First-principles data

monoclinic Cr<sub>4</sub>Y<sub>3</sub>LaO<sub>12</sub> in Pm, monoclinic
functional: r2SCAN+U
volume of the unit cell: 224.0 Å³
number of atoms in the cell: 20

monoclinic B<sub>2</sub>Al<sub>10</sub>AsP<sub>7</sub>Sb<sub>4</sub> in Cm, monoclinic
functional: DFT (r2SCAN)
unit-cell volume: 1071 Å³
number of formula units Z: 2